[r²SCAN+U] (010)-oriented monoclinic ZnVP2O7 surface in P2_1/c, No. 14, Zn termination above V: local moment on the vanadium atoms nearest the surface = 2.21 Bohr magnetons
[DFT-r2SCAN] (0001)-oriented D019 Co3Pt surface in P6_3/mmc, No. 194, Co3Pt termination above Co3Pt: local moment on the cobalt atoms nearest the surface = 2.11 Bohr magnetons, local moment on the platinum atoms nearest the surface = 0.38 Bohr magnetons
[DFT-r2SCAN] (111)-oriented orthorhombic MnAl6 surface in Cmcm, No. 63, Al termination above Al and Al: local moment on the manganese atoms nearest the surface = 2.77 Bohr magnetons
[DFT-r2SCAN] (001)-oriented tetragonal CeMnGe surface in P4/nmm, No. 129, Ce termination above Ge: local moment on the cerium atoms nearest the surface = 1.14 Bohr magnetons, local moment on the manganese atoms nearest the surface = 3.71 Bohr magnetons